Crystal  Space group  Functional  Result
Ag2CuTaTe4  P-42m  r2SCAN  cell volume V 246.6 Å³; number of atoms in the cell 8
cubic Li<sub>3</sub>Si  Fm-3m  PBE  cell volume V 231.5 Å³; number of formula units Z 4; volume per atom 14.47 Å³